Calculated properties

hexagonal scandium silver germanide (ScAgGe) (space group No. 189) by GGA-PBEsol => conventional cell volume 160.7 Å³, number of atoms in the cell 9
tetragonal tantalum nickel germanide (TaNi₂Ge₃) (space group No. 123) by GGA-PBEsol => cell volume (Z = 1) 83.01 Å³, volume per atom 13.83 Å³